First-principles data

triclinic CoMnP2O7 (P1) | r²SCAN+U | spacing between the uppermost valence band and the next one of like spin 0.52 eV